Mn-Cu-Al compound Mn5CuAl6 (space group Cmmm, no. 65) by r2SCAN meta-GGA => orbital-resolved DOS at EF for Mn 3d (eV⁻¹ per Mn atom) 0.53, orbital-resolved DOS at EF for Cu 3d (eV⁻¹ per Cu atom) 0.099, orbital-resolved DOS at EF for Al 3p (eV⁻¹ per Al atom) 0.21